formula  symmetry  method  cell volume [Å³]  number of atoms in the cell
Hf2TaN3  C2/m  r2SCAN  135.1  12